Calculated properties

Crystal  Space group  Method  Result
tetragonal Hf₂AuZn₂  P4/mbm  r2SCAN meta-GGA  CIE L* 76; color coordinate a* -3; CIELAB b* 2; chroma C* 3
monoclinic Y₆C₂N  C2/m  r²SCAN+rVV10  shear modulus μ 32 GPa; modulus of elasticity in tension 83 GPa
Tl2VI4Br2  C2/m  r²SCAN+U+rVV10  V_zz at the I nucleus 29.9 ×10²¹ V/m²; η of the EFG at I 0.14; I quadrupolar coupling magnitude 498 MHz; position of the highest-frequency peak in the iodine NQR spectrum 149 MHz; V_zz at the Br nucleus 16.5 ×10²¹ V/m²; η of the EFG at Br 0.03
cubic MgRuCuGa  F4̄3m  r2SCAN meta-GGA  real part of the dielectric function at 633 nm -4.7; imaginary dielectric function ε_2(633 nm) 12